Calculated properties

At the r2SCAN+rVV10 level, Ba2Au2Bi (Immm, #71) shows an interband ε2 (3 eV) of 7.0 and an interband ε2 (5 eV) of 7.1.
At the DFT (r2SCAN) level, LaRh2Si2 (I4/mmm) shows an interband ε2 (3 eV) of 13 and an interband ε2 (5 eV) of 8.3.
At the DFT (r2SCAN) level, SrSc2Pt3 (P4/mmm, #123) shows an interband ε2 (3 eV) of 4.8 and an interband ε2 (5 eV) of 9.9.
According to DFT (r2SCAN), Zr2GeSi (P21/m) has an interband ε2 (3 eV) of 14 and an interband ε2 (5 eV) of 11.
According to DFT (r2SCAN), SrMg4Pt2 (P4_2/mnm, #136) has an interband ε2 (0.5 eV) of 33, an interband ε2 (0.75 eV) of 23, an interband ε2 (1 eV) of 42, an interband ε2 (1.25 eV) of 38, an interband ε2 (1.5 eV) of 26 and an interband ε2 (2 eV) of 14.
At the DFT (r2SCAN) level, Mg4PtZn2 (R-3m, #166) shows an interband ε2 (3 eV) of 7.4 and an interband ε2 (5 eV) of 4.0.
According to DFT (r2SCAN), ScRh4CuAl2 (P4/mmm, #123) has an interband ε2 (3 eV) of 12 and an interband ε2 (5 eV) of 9.3.
At the DFT (r2SCAN) level, SrRh2Si (P6_3/mmc, #194) shows an interband ε2 (0.5 eV) of 80, an interband ε2 (0.75 eV) of 36, an interband ε2 (1 eV) of 25, an interband ε2 (1.25 eV) of 28, an interband ε2 (1.5 eV) of 27 and an interband ε2 (2 eV) of 17.
At the r2SCAN+rVV10 level, La4SbPTe2 (P2/m, #10) shows an interband ε2 (3 eV) of 7.7 and an interband ε2 (5 eV) of 8.3.
According to DFT (r2SCAN), Ca2Mg3Pt2Sn (Cm, #8) has an interband ε2 (0.5 eV) of 111, an interband ε2 (0.75 eV) of 55, an interband ε2 (1 eV) of 36, an interband ε2 (1.25 eV) of 22, an interband ε2 (1.5 eV) of 15 and an interband ε2 (2 eV) of 11.
According to r2SCAN+rVV10, C (Fmmm, #69) has an interband ε2 (3 eV) of 5.2 and an interband ε2 (5 eV) of 3.6.
According to DFT (r2SCAN), Ca2MgGa4Al3 (P-4m2, #115) has an interband ε2 (0.5 eV) of 28, an interband ε2 (0.75 eV) of 21, an interband ε2 (1 eV) of 13, an interband ε2 (1.25 eV) of 20, an interband ε2 (1.5 eV) of 26 and an interband ε2 (2 eV) of 30.
According to DFT (r2SCAN), ZrPdAgIn (F-43m, #216) has an interband ε2 (0.5 eV) of 18, an interband ε2 (0.75 eV) of 25, an interband ε2 (1 eV) of 31, an interband ε2 (1.25 eV) of 27, an interband ε2 (1.5 eV) of 22 and an interband ε2 (2 eV) of 11.
According to DFT (r2SCAN), Hf2CrZn (P4/mmm, #123) has an interband ε2 (0.5 eV) of 21, an interband ε2 (0.75 eV) of 21, an interband ε2 (1 eV) of 18, an interband ε2 (1.25 eV) of 20, an interband ε2 (1.5 eV) of 23 and an interband ε2 (2 eV) of 22.
According to DFT (r2SCAN), ScHf4Se8 (R-3m) has an interband ε2 (0.5 eV) of 6.6, an interband ε2 (0.75 eV) of 6.7, an interband ε2 (1 eV) of 2.3, an interband ε2 (1.25 eV) of 3.5, an interband ε2 (1.5 eV) of 4.0 and an interband ε2 (2 eV) of 2.2.
According to DFT (r2SCAN), Y2ScZnO (P4/mmm, #123) has an interband ε2 (0.5 eV) of 10, an interband ε2 (0.75 eV) of 12, an interband ε2 (1 eV) of 17, an interband ε2 (1.25 eV) of 22, an interband ε2 (1.5 eV) of 24 and an interband ε2 (2 eV) of 22.
According to DFT (r2SCAN), TiRhSn (P63/mmc) has an interband ε2 (3 eV) of 15 and an interband ε2 (5 eV) of 10.